crystal; symmetry; functional; result
Y3SnC; Pm-3m; r²SCAN+rVV10; "volume of the conventional unit cell 115.6 Å³; number of atoms in the cell 5"
Cs3HI2; P4/mmm; PBE+D3; volume of the conventional unit cell (Z = 1) 347.8 Å³
body-centered cubic Nb; -; rSCAN; "volume of the conventional unit cell 35.82 Å³; number of atoms in the cell 2"
Xe; Fm-3m; HSE06+D3; "volume of the conventional unit cell 288.0 Å³; number of atoms in the cell 4"
MgWN2; R3m; DFT (r2SCAN); "volume of the conventional unit cell (hexagonal axes, Z = 9) 349.6 Å³; volume per atom 9.710 Å³"
KY2CuSe4; Cmcm; r²SCAN+rVV10; "volume of the conventional unit cell 806.1 Å³; number of atoms in the cell 32"
Ti3InO; Cmcm; DFT (r2SCAN); volume of the conventional unit cell (20 atoms) 297.4 Å³
UCrC2; Pnma; DFT (r2SCAN); "volume of the conventional unit cell (Z = 4) 187.5 Å³; volume per atom 11.72 Å³"